Computed values

[DFT-PBE] Pb2SSe in R-3m: unit cell volume (hexagonal axes, 12 atoms) = 346.0 Å³
[r²SCANh] Al4La3SrO12 in P4/mmm: unit cell volume = 216.4 Å³, number of formula units Z = 1
[r²SCAN+rVV10] YLiS2 in I41/amd: volume of the unit cell (16 atoms) = 325.2 Å³, volume per atom = 20.32 Å³
[HSE06+D3] SnSbSe2F in P21/m: unit-cell volume (10 atoms) = 242.2 Å³
[DFT (r2SCAN)] CoMoGe in Pnma: unit cell volume = 158.1 Å³, number of atoms in the cell = 12
[DFT (LDA)] CdSrBa2S4 in Cmmm: unit cell volume = 434.6 Å³, number of formula units Z = 2
[DFT (r2SCAN)] LuPd2Sn in Fm-3m: unit cell volume (Z = 4) = 296.2 Å³
[DFT (r2SCAN)] AlZnEr in P63/mmc: cell volume (6 atoms) = 119.7 Å³
[DFT (r2SCAN)] TiTaC2 in P4/mmm: conventional cell volume = 42.78 Å³, number of formula units Z = 1, volume per atom = 10.70 Å³
[PET-OMATPES (a learned potential that was trained on r²SCAN), at its own relaxed structure and not DFT's] 1T-titanium(IV) sulfide in P-3m1: unit-cell volume (3 atoms) = 60.72 Å³
[MACE-MPA-0 (machine-learned potential)] Y3MgS in Pm-3m: volume of the unit cell = 141.7 Å³, number of formula units Z = 1, volume per atom = 28.35 Å³
[DFT (r2SCAN)] Tc2MgSr3O9 in P-3m1: unit cell volume (15 atoms) = 183.6 Å³